ZnV4GaC2 (P-6m2) by N12 → volume of the unit cell (Z = 1) 92.64 Å³